First-principles data

DFT (PBEsol) run on LaCuAlSi2 (I-4m2) finished: volume of the unit cell (Z = 2) = 176.7 Å³
DFT (r2SCAN) run on Pb3Nb2O8 (lead niobium oxide) (C2, No. 5) finished: volume of the unit cell = 421.9 Å³, number of formula units Z = 2
PET-OMat-S (machine-learned potential) run on CoAuIn4 (P4/mmm) finished: volume of the unit cell = 133.0 Å³, number of formula units Z = 1
r2SCAN+D3(BJ)+SOC run on Mg5YAg6 intermetallic (P2/m, No. 10) finished: volume of the unit cell = 224.2 Å³, number of atoms in the cell = 12